Ir3MnSc2 [No. 164]; DFT-r2SCAN (remark: another spin order may be lower); net magnetic moment per f.u. 4.41 μB